TM predicts that MgSnF6 [Fm-3m] has a unit cell volume of 491.7 Å³ and a number of atoms in the cell of 32.
DFT (PBEsol) predicts that Nb$_2$GaP [#166] has a unit cell volume (hexagonal axes) of 200.6 Å³ and a number of atoms in the cell of 12.
HSE06 hybrid DFT predicts that Sn$_2$Pb$_2$CGe$_3$ [#25] has a unit cell volume (8 atoms) of 211.8 Å³.
HSE06 hybrid DFT predicts that RaNiO(O$_2$) [#11] has a unit cell volume (Z = 4) of 313.6 Å³ and a volume per atom of 15.68 Å³.
DFT (PBEsol) gives YZr$_2$Al$_6$ [#191] a unit cell volume (Z = 1) of 166.2 Å³.
SevenNet-0 (machine-learned potential) gives IrPtNi$_2$Si$_4$ [#6] a unit cell volume (8 atoms) of 108.9 Å³.
DFT (PBEsol) predicts that Sc$_2$Te$_3$ [#15] has a unit cell volume of 572.5 Å³, a number of formula units Z of 4 and a volume per atom of 28.63 Å³.
HSE06 hybrid DFT gives Ni$_2$CuIn$_4$ [#166] a unit cell volume (hexagonal axes, Z = 3) of 398.2 Å³.
DFT (PBE) gives GdAgTl [P63/mmc] a unit cell volume (Z = 2) of 148.6 Å³.
r2SCAN meta-GGA predicts that ordered TiNI$_{0.5}$Cl$_{0.5}$ [#25] has a unit cell volume (6 atoms) of 116.5 Å³.
DFT (PBEsol) gives KYTi$_2$O$_6$ [#121] a unit cell volume of 225.9 Å³, a number of formula units Z of 2 and a volume per atom of 11.29 Å³.
MACE-MPA-0 (machine-learned potential) gives Cd$_4$HgSeTe$_4$ [#8] a unit cell volume of 707.8 Å³ and a number of formula units Z of 2.
vdW-DF2 gives Lu$_3$ScS$_8$ [#1] a unit cell volume of 273.4 Å³, a number of formula units Z of 1 and a volume per atom of 22.79 Å³.
r2SCAN meta-GGA gives ordered In$_{0.5}$Al$_{0.5}$P$_{0.75}$As$_{0.25}$ [#156] a unit cell volume (8 atoms) of 189.0 Å³.
r2SCAN meta-GGA predicts that orthorhombic ZnSiN$_2$ [#33] has a unit cell volume of 164.5 Å³ and a number of atoms in the cell of 16.
r2SCAN meta-GGA gives RhPtGe [#216] a unit cell volume (12 atoms) of 190.4 Å³.
r2SCAN meta-GGA predicts that monazite-type YPO$_4$ has a unit cell volume of 272.2 Å³ and a number of formula units Z of 4.
DFT (PBEsol) gives Co$_3$AgAl$_4$ [#229] a unit cell volume (Z = 2) of 198.6 Å³.
DFT-LDA gives GaP a unit cell volume (8 atoms) of 157.1 Å³.
rev-vdW-DF2 predicts that Na4NCl [P-6m2] has a unit cell volume of 117.5 Å³ and a number of formula units Z of 1.
DFT (PBE) predicts that Fe$_5$Ag$_5$C$_2$ [#216] has a unit cell volume (Z = 8) of 1273 Å³ and a volume per atom of 13.26 Å³.
r2SCAN+rVV10 predicts that C15H18ClNO [P21] has a unit cell volume of 642.2 Å³ and a number of formula units Z of 2.
RPBE predicts that TiMoGeSi$_3$ [#5] has a unit cell volume of 175.7 Å³ and a number of atoms in the cell of 12.
PET-OMat-S (machine-learned potential) gives ordered Ge$_{0.25}$Si$_{0.75}$O$_2$ [#12] a unit cell volume of 202.8 Å³ and a number of atoms in the cell of 24.
Stillinger-Weber (force field) gives ordered Cd$_{0.5}$Hg$_{0.5}$S$_{0.25}$Se$_{0.5}$Te$_{0.25}$ [#38] a unit cell volume of 455.9 Å³ and a number of atoms in the cell of 16.
r2SCAN meta-GGA gives TaRuP [#62] a unit cell volume (12 atoms) of 167.8 Å³.
DFT (PBEsol) gives MgZr$_2$Pt [#99] a unit cell volume of 78.59 Å³ and a number of atoms in the cell of 4.
DFT-LDA predicts that KLi$_2$As [#59] has a unit cell volume (Z = 2) of 172.7 Å³.
Stillinger-Weber (force field) predicts that ordered Cd$_{0.4}$Hg$_{0.6}$Se$_{0.4}$Te$_{0.5}$S$_{0.1}$ [#6] has a unit cell volume (20 atoms) of 608.4 Å³ and a volume per atom of 30.42 Å³.
r2SCAN+rVV10 gives NaAgAl$_2$Cl$_8$ [#82] a unit cell volume (Z = 2) of 568.6 Å³ and a volume per atom of 23.69 Å³.
r2SCAN+rVV10 predicts that La$_4$Lu [#166] has a unit cell volume (hexagonal axes, 15 atoms) of 530.7 Å³.
r2SCAN meta-GGA predicts that Sc$_4$V$_2$In$_3$N$_3$ [#15] has a unit cell volume of 758.4 Å³ and a number of atoms in the cell of 48.